With r2SCAN+rVV10 with HSE06 band edges, we obtain for copper indium sulfide (110) deposited on silicon(100), fit 2 an E_v(CuInS2) - E_v(Si) of -0.333 eV and an E_c(CuInS2) - E_c(Si) of -0.261 eV. Experiment gives the interface of Si with CuInS2 a valence band offset of 0.08 eV (in size, core-level XPS).

Calculations on F-43m TiPtGe(110) on F-43m TiNiSn(110) with r2SCAN+rVV10 with HSE06 band edges yield an E_v(TiPtGe) - E_v(TiNiSn) of 0.217 eV and an E_c(TiPtGe) - E_c(TiNiSn) of 1.13 eV.

Calculations on copper indium diselenide (110) deposited on zinc germanium arsenide (110) with HSE06 (remark: not checked against measurements) yield an E_v(CuInSe2) - E_v(ZnGeAs2) of -0.32 eV and an E_c(CuInSe2) - E_c(ZnGeAs2) of -0.63 eV.

Calculations on tetraindium tritelluride (010) deposited on iron monosilicide (110) with r2SCAN+rVV10 with HSE06 band edges yield an E_v(In4Te3) - E_v(FeSi) of 0.55 eV and an E_c(In4Te3) - E_c(FeSi) of -0.44 eV.

Calculations on potassium azide (100) deposited on yttrium orthovanadate (100) with r2SCAN+rVV10 with HSE06 band edges yield an E_v(KN3) - E_v(YVO4) of 1.42 eV and an E_c(KN3) - E_c(YVO4) of 2.49 eV.

With r2SCAN+rVV10 with HSE06 band edges, we obtain for strontium titanate (100) deposited on barium peroxide (001) an E_v(SrTiO3) - E_v(BaO2) of -0.613 eV and an E_c(SrTiO3) - E_c(BaO2) of -1.13 eV.

With r2SCAN+rVV10 with HSE06 band edges, we obtain for rubidium fluoride (100) deposited on NaInSe2(10-14) an E_v(RbF) - E_v(NaInSe2) of -3.48 eV and an E_c(RbF) - E_c(NaInSe2) of 2.48 eV.

Calculations on iron(II) fluoride (001) deposited on TbNiSb(100) with r2SCAN+rVV10 with HSE06 band edges (remark: 4f levels left out) yield an E_v(FeF2) - E_v(TbNiSb) of -1.88 eV and an E_c(FeF2) - E_c(TbNiSb) of 1.38 eV.

With r2SCAN+rVV10 with HSE06 band edges, we obtain for Cs2PtC2(10-10) deposited on copper gallium diselenide (103) an E_v(Cs2PtC2) - E_v(CuGaSe2) of 0.86 eV and an E_c(Cs2PtC2) - E_c(CuGaSe2) of 1.01 eV.

With r2SCAN+rVV10 with HSE06 band edges, we obtain for P21/c Ba2TiO4(001) on R-3m Ba2NF(10-14) an E_v(Ba2TiO4) - E_v(Ba2NF) of -2.87 eV and an E_c(Ba2TiO4) - E_c(Ba2NF) of 1.05 eV.

With r2SCAN+rVV10 with HSE06 band edges, we obtain for P63mc GaN(0001)A on P63/mmc WSe2(0001) an E_v(GaN) - E_v(WSe2) of -0.40 eV and an E_c(GaN) - E_c(WSe2) of 1.38 eV.

With r2SCAN+rVV10 with HSE06 band edges, we obtain for barium sulfide (100) deposited on YNiBi(100) an E_v(BaS) - E_v(YNiBi) of -3.12 eV and an E_c(BaS) - E_c(YNiBi) of -0.27 eV.

Calculations on yttrium orthosilicate (10-1) deposited on germanium(111) with r2SCAN+rVV10 with HSE06 band edges yield an E_v(Y2SiO5) - E_v(Ge) of -3.49 eV and an E_c(Y2SiO5) - E_c(Ge) of 2.40 eV.

Calculations on magnesium oxide (100) deposited on Al5C3N(0001) with r2SCAN+rVV10 with HSE06 band edges yield an E_v(MgO) - E_v(Al5C3N) of -2.54 eV and an E_c(MgO) - E_c(Al5C3N) of 1.85 eV.

With r2SCAN+rVV10 with HSE06 band edges, we obtain for magnesium telluride (10-10) deposited on barium sulfide (100) an E_v(MgTe) - E_v(BaS) of 0.649 eV and an E_c(MgTe) - E_c(BaS) of 0.696 eV.

Calculations on cobalt chromite (100) deposited on gallium arsenide (100) with r2SCAN+rVV10 with HSE06 band edges yield an E_v(CoCr2O4) - E_v(GaAs) of -1.27 eV and an E_c(CoCr2O4) - E_c(GaAs) of 1.28 eV.

With r2SCAN+rVV10 with HSE06 band edges, we obtain for boron(10-11) deposited on germanium monosulfide (100) an E_v(B) - E_v(GeS) of 1.15 eV and an E_c(B) - E_c(GeS) of 1.52 eV.

Calculations on rubidium bromide (110) deposited on indium monosulfide (100) with r2SCAN+rVV10 with HSE06 band edges yield an E_v(RbBr) - E_v(InS) of 0.652 eV and an E_c(RbBr) - E_c(InS) of 4.12 eV.

With r2SCAN+rVV10 with HSE06 band edges, we obtain for R-3m Sr3V2O8(01-12) on R-3c LaAlO3(10-14) an E_v(Sr3V2O8) - E_v(LaAlO3) of -0.71 eV and an E_c(Sr3V2O8) - E_c(LaAlO3) of -0.72 eV.

With r2SCAN+rVV10 with HSE06 band edges, we obtain for thallium hexachloroplatinate (110) deposited on SiC2N4(110) an E_v(Tl2PtCl6) - E_v(SiC2N4) of -0.06 eV and an E_c(Tl2PtCl6) - E_c(SiC2N4) of -3.06 eV.

Calculations on barium sulfide (100) deposited on lanthanum oxyorthosilicate (010) with r2SCAN+rVV10 with HSE06 band edges yield an E_v(BaS) - E_v(La2SiO5) of 1.61 eV and an E_c(BaS) - E_c(La2SiO5) of -1.57 eV.

Calculations on strontium sulfide (100) deposited on IGZO(11-20) with r2SCAN+rVV10 with HSE06 band edges yield an E_v(SrS) - E_v(InGaZnO4) of 0.84 eV and an E_c(SrS) - E_c(InGaZnO4) of 1.27 eV.

With r2SCAN+rVV10 with HSE06 band edges, we obtain for barium tritelluride (100) deposited on cadmium telluride (111)B an E_v(BaTe3) - E_v(CdTe) of -0.30 eV and an E_c(BaTe3) - E_c(CdTe) of -0.21 eV.

Calculations on lanthanum fluoride selenide (10-10) deposited on tin monoxide (001) with r2SCAN+rVV10 with HSE06 band edges yield an E_v(LaSeF) - E_v(SnO) of -1.04 eV and an E_c(LaSeF) - E_c(SnO) of 1.16 eV.

Calculations on RuGa2(001) deposited on magnesium stannide (111) with r2SCAN+rVV10 with HSE06 band edges yield an E_v(RuGa2) - E_v(Mg2Sn) of 0.299 eV and an E_c(RuGa2) - E_c(Mg2Sn) of 0.848 eV.

With r2SCAN+rVV10 with HSE06 band edges, we obtain for BaAgSb(11-20) deposited on CaMg2Sb2(0001) an E_v(BaAgSb) - E_v(CaMg2Sb2) of 0.482 eV and an E_c(BaAgSb) - E_c(CaMg2Sb2) of -0.338 eV.

Calculations on zinc selenide (110) deposited on ScAlN2(110) [wurtzite (10-10)] with r2SCAN+rVV10 with HSE06 band edges yield an E_v(ZnSe) - E_v(ScAlN2) of 0.91 eV and an E_c(ZnSe) - E_c(ScAlN2) of -0.96 eV.

Calculations on lithium selenide (111) deposited on RbSmO2(0001) with r2SCAN+rVV10 with HSE06 band edges (remark: 4f levels left out) yield an E_v(Li2Se) - E_v(RbSmO2) of -1.84 eV and an E_c(Li2Se) - E_c(RbSmO2) of -3.05 eV.

Calculations on AlInP2(001) [zincblende (100)] deposited on Ba2NF(10-14) with r2SCAN+rVV10 with HSE06 band edges yield an E_v(AlInP2) - E_v(Ba2NF) of 0.490 eV and an E_c(AlInP2) - E_c(Ba2NF) of 0.838 eV.

Calculations on K3OI(100) deposited on tantalum(V) nitride (110) with r2SCAN+rVV10 with HSE06 band edges yield an E_v(K3OI) - E_v(Ta3N5) of -1.04 eV and an E_c(K3OI) - E_c(Ta3N5) of -0.921 eV.

Calculations on F-43m InP(110) on I-42d CdSnP2(110) with r2SCAN+rVV10 with HSE06 band edges yield an E_v(InP) - E_v(CdSnP2) of -0.0377 eV and an E_c(InP) - E_c(CdSnP2) of 0.145 eV.

With r2SCAN+rVV10 with HSE06 band edges, we obtain for KErS2(0001) deposited on cubic hafnium oxide (111) (remark: 4f levels left out) an E_v(KErS2) - E_v(HfO2) of 4.75 eV and an E_c(KErS2) - E_c(HfO2) of 2.52 eV.